DFT results

- AsNThZn (space group R-3m), neutral N vacancy defect (Vac_N), nitrogen chemical potential at its upper limit: DFT (r2SCAN) formation energy E_f 3.8 eV
- CuMoZr2 (space group Fm-3m), neutral Zr vacancy defect (Vac_Zr), vs. pure elements, 32 atoms/cell: DFT-PBEsol (remark: doubtful) formation energy E_f 3.5 eV